Calculated properties

| crystal | space group | system | theory | result |
|---|---|---|---|---|
| RuIn3 | P42/mnm | (111) face, terminated by 2 In over Ru, from the bulk band edges | DFT-r2SCAN | surface ionization energy 4.30 eV |
| NiMnS4 | C2/m | - | DFT-HSE06 | computed layer band gap 0.74 eV |
| Sc3Pt2In3 | P-62m | - | DFT-r2SCAN | quadrupole coupling size (In) 180 MHz; highest NQR line (In) 29.1 MHz |
| Ca2Pd3CuSi4 | P-4m2 | - | DFT-r2SCAN | volume 17.2 Å³ per atom |
| Y6IrBr10 | P-1 | - | r²SCAN+rVV10 shifted to the HSE06 gap | computed onset above band gap 0.10 eV; onset of direct absorption at 10 per μm 1.75 eV; direct absorption at 589 nm 16 per μm; efficiency of an ideal solar cell 0.5 μm thick by direct absorption 9.0 % |
| CsIn4Cl5 | C2/m | - | r²SCAN+rVV10 shifted to the HSE06 gap | refractive index at long wavelengths 2.11; electronic permittivity 4.46; refractive index at 589 nm 2.27; birefringence at long wavelengths 0.016; birefringence at 589 nm 0.034; onset of direct absorption at 1 per μm 2.70 eV |
| Sc3Te2S2 | C2/m | T/K = 300 | DFT-r2SCAN | median free path (heat carriers) 44 nm; median speed (heat carriers) 2.4 km/s; median lifetime (heat carriers) 17 ps |
| SrMg4Au5 | P4/mmm | - | DFT-r2SCAN | shear modulus 28.1 GPa; Young's modulus 75.4 GPa; Poisson ratio 0.34; density 10.1 g/cm³; hydrostatic bulk modulus 77.9 GPa; universal anisotropy index 1.5 |